Computed values

r2SCAN+U run on francium barium cobalt fluoride (FrBa2Co2F9) in R3m finished: total magnetic moment = 0.00 μB per formula unit
r2SCAN+rVV10 run on hafnium molybdenum sulfide (Hf3Mo4S14) in P312 finished: magnetic moment = 0.00 μB/formula unit
r2SCAN+rVV10 run on Ge2I6Zn in P-3m1 finished: net magnetic moment = 0.00 μB/formula unit
GGA-PBE run on zinc manganese iron fluoride (ZnMnFeF6) in C2/m finished: magnetic moment per formula unit = 5.00 μB
GGA-PBE run on VZr intermetallic in Pm-3m finished: total magnetization per formula unit = 0.00 Bohr magnetons
GGA-PBE run on sodium lithium selenide (NaLiSe) in Pnma finished: net magnetic moment = 0.00 μB/formula unit
HSE06 hybrid DFT run on barium zinc oxysulfide (BaZnOS) in Cmcm finished: total spin moment per formula unit = 0.00 μB
WC run on CrVO4-type PVO4 in Cmcm (remark: not the ground state) finished: magnetic moment = 2.00 μB/formula unit
LAK run on BaSi2 in Pbcm finished: magnetic moment per formula unit = 0.00 μB
r2SCAN meta-GGA run on FeMg3O20Ru3Sb2Te in Cmm2 (remark: the magnetic order is undecided) finished: total spin moment = 3.32 μB/formula unit
r2SCAN meta-GGA run on praseodymium tin hydride (PrSnH) in Cmcm (remark: 4f moments left out) finished: total magnetization per formula unit = 0.00 Bohr magnetons
r2SCAN meta-GGA run on lead protactinium tungsten oxide (PbPaWO6) in P-31c finished: total spin moment = 1.00 μB/formula unit
HSE06 hybrid DFT run on Ca3Na2O8 in C2/c finished: magnetic moment = 0.00 μB/formula unit
r2SCAN+rVV10 run on lithium strontium copper hydride (LiSr2CuH6) in Fm-3m finished: net moment per formula unit = 0.00 μB
optB88-vdW run on infinite-layer LaNiO2 (remark: in its own antiferromagnetic order) finished: total spin moment = 0.00 μB per formula unit
MS2 run on MnAu2Sn intermetallic in Fm-3m finished: net moment = 4.29 μB/formula unit